r2SCAN predicts that KMg6(P3O10)(P2O7)2 (P21/m, monoclinic) has a formation energy of -2.74 eV per atom. r2SCAN gives LiCrUS4 (Imma) a formation energy of -1.48 eV per atom. r2SCAN predicts that MgMnCr4Se8 (F-43m, cubic) has a formation energy of -0.97 eV per atom. rVV10 gives WSSe (P3m1, trigonal) a formation energy of -0.67 eV per atom. LAK predicts that Zr3CN2 (P63/mmc, hexagonal) (remark: doubtful: it includes the strain energy of another functional's geometry) has a formation energy of -1.45 eV per atom. r2SCAN gives Y2(SO4)3 (R-3c, rhombohedral) a formation energy of -2.32 eV per atom. As measured, Y2(SO4)3 (phase not stated) has a formation enthalpy of -3952 kJ/mol (298 K). r2SCAN+rVV10 predicts that C26H18N6PtS4 (P-1) has a formation energy of 0.08 eV per atom. r2SCAN+rVV10 gives La3CSb (P63/mmc, hexagonal) a formation energy of -0.78 eV per atom. HSE06 predicts that Al2PBi (I-42d, tetragonal) has a formation energy of -0.33 eV per atom. r2SCAN gives Cs4AcPa3O12 (Im-3m, cubic) a formation energy of -3.00 eV per atom. r2SCANh predicts that Au(NO2)(NO3)4 (P21/c, monoclinic) has a formation energy of -0.15 eV per atom. WC gives TiFe2Cd (P4/mmm, tetragonal) (remark: doubtful: it includes the strain energy of another functional's geometry) a formation energy of 0.04 eV per atom.